First-principles data

PdAlGe2Ir2Te3 (space group P21/c), (100) surface by the study of adsorption in HSE06+D4 (starting from r2SCAN+rVV10's structures) → E_ads of CO (HSE06+D4) -2.18 eV